GGA-PBEsol predicts that orthorhombic TaSi [Pnma, orthorhombic] (-0.5% uniaxial strain along [001]) has a cell volume per atom of 15.0 A^3/atom.

r2SCAN+rVV10 gives the triclinic HfZrO₄(001) [baddeleyite (001)]/tetragonal Cu₂ZnGeS₄(001) interface a work of separation of 1.11 J/m², a shortest nearest-neighbour distance across the interface of 1.97 Å and an interface dipole Δ of -0.17 eV.

r²SCAN gives Rb3AlO3 [C2/m] a vibrational frequency with the highest IR intensity of 727 cm⁻¹, an IR intensity of the most intense mode of 589 km/mol, a summed IR intensity ΣI_IR of 2685 km/mol and a highest polar LO phonon frequency of 784 cm⁻¹.

As measured, AlAs (phase not stated) has a density of 3760 kg/m³ (4 K). As measured, AlAs (zincblende, F-43m) has a cohesive energy of 4 eV per atom. r²SCAN predicts that WZ aluminum arsenide has an energy above the hull (EAH) of 6 meV/atom, a cohesion energy of 3.85 eV atom⁻¹ and a density of 3.70 g/cm3.